Calculations on weberite-type Y3TaO7 [No. 20] with WC yield a calculated E_gap of 3.50 eV.